* cubic Zr-Ni-Al compound Zr6Ni16Al7 in Fm-3m: DFT-r2SCAN N(E_F) 0.71 per eV per atom
* hexagonal Zr5Sn3Se (zirconium tin selenide) in P6_3/mcm: DFT-r2SCAN N(E_F) 0.36 per eV per atom